r2SCAN+rVV10 with HSE06 band edges predicts that SiGe(110) deposited on hexagonal Si3N4(10-10) has a band offset VBM(film) − VBM(substrate) of 2.07 eV and a band offset CBM(film) − CBM(substrate) of -2.71 eV.
r2SCAN+rVV10 with HSE06 band edges gives hexagonal MoS2(0001) deposited on AlGaN2(100) [wurtzite (11-20)] a band offset VBM(film) − VBM(substrate) of 1.19 eV and a band offset CBM(film) − CBM(substrate) of -1.75 eV.